DFT results

crystal  space group  method  result
BiAgRb$_{2}$  Cmcm  r²SCAN+rVV10  modulus of rigidity (G) 7.1 GPa; E-modulus 18.7 GPa; Poisson ratio (ν) 0.32; mass density 5.27 g/cc; bulk modulus −V(∂P/∂V) 16.9 GPa; Ranganathan–Ostoja-Starzewski anisotropy index 2.4
ZnPt$_{2}$Fe  Pmmm  DFT-r2SCAN  modulus of rigidity (G) 84.3 GPa; E-modulus 223 GPa; Poisson ratio (ν) 0.32; mass density 15.1 g/cc; bulk modulus −V(∂P/∂V) 208 GPa; Ranganathan–Ostoja-Starzewski anisotropy index 0.48
Al$_{11}$MnSr  C2/m  DFT-r2SCAN  modulus of rigidity (G) 43.0 GPa; E-modulus 108 GPa; Poisson ratio (ν) 0.25; mass density 3.21 g/cc; bulk modulus −V(∂P/∂V) 70.6 GPa; Ranganathan–Ostoja-Starzewski anisotropy index 0.42
IrNi$_{2}$La$_{2}$  Immm  r²SCAN+rVV10  modulus of rigidity (G) 18 GPa; E-modulus 50 GPa
Pd$_{3}$Ni$_{2}$  R$\bar{3}$m  DFT-r2SCAN  modulus of rigidity (G) 74 GPa; E-modulus 195 GPa
Fe$_{2}$Sr$_{3}$GeO$_{9}$  P$\bar{3}$m1  r²SCAN+U  modulus of rigidity (G) 108 GPa; E-modulus 264 GPa; Poisson ratio (ν) 0.23; mass density 5.77 g/cc; bulk modulus −V(∂P/∂V) 161 GPa; Ranganathan–Ostoja-Starzewski anisotropy index 0.10
Cu$_{4}$O$_{10}$Se$_{3}$  P$\bar{1}$  DFT-r2SCAN  modulus of rigidity (G) 18.7 GPa; E-modulus 47.9 GPa; Poisson ratio (ν) 0.28; mass density 4.44 g/cc; bulk modulus −V(∂P/∂V) 33.5 GPa; Ranganathan–Ostoja-Starzewski anisotropy index 1.4
Ga$_{2}$Pt$_{3}$Sc  P6$_{3}$/mmc  DFT-r2SCAN  modulus of rigidity (G) 65.4 GPa; E-modulus 174 GPa; Poisson ratio (ν) 0.33; mass density 13.3 g/cc; bulk modulus −V(∂P/∂V) 169 GPa; Ranganathan–Ostoja-Starzewski anisotropy index 0.10
ZrAlCuS$_{4}$  Imma  DFT-r2SCAN  modulus of rigidity (G) 39.8 GPa; E-modulus 104 GPa; Poisson ratio (ν) 0.31; mass density 3.86 g/cc; bulk modulus −V(∂P/∂V) 89.6 GPa; Ranganathan–Ostoja-Starzewski anisotropy index 0.60
Mn2BeB  Amm2  DFT-r2SCAN  modulus of rigidity (G) 138 GPa; E-modulus 316 GPa
Sn$_{3}$Ti$_{10}$Sb$_{3}$  P$\bar{6}$2m  DFT-r2SCAN  modulus of rigidity (G) 43 GPa; E-modulus 114 GPa
SnSeS  C2/m  r²SCAN+rVV10  modulus of rigidity (G) 19.8 GPa; E-modulus 49.3 GPa; Poisson ratio (ν) 0.25; mass density 5.07 g/cc; bulk modulus −V(∂P/∂V) 23.6 GPa; Ranganathan–Ostoja-Starzewski anisotropy index 6.1